Sr2NiScPO3 in P4/nmm was studied in DFT (r2SCAN), where its unit-cell volume equals 247.8 Å³, its number of formula units Z equals 2 and its volume per atom equals 15.49 Å³.